First-principles data

[DFT (r2SCAN)] sodium trithiophosphate (Na3POS3) (Cmc21, orthorhombic): electronic dielectric constant = 3.30, ionic contribution to the dielectric constant = 4.50, n = 1.82, refractive index anisotropy (Δn) = 0.164, sub-gap reflectivity R = 0.084, electronic polarizability = 16.8 Å³ per formula unit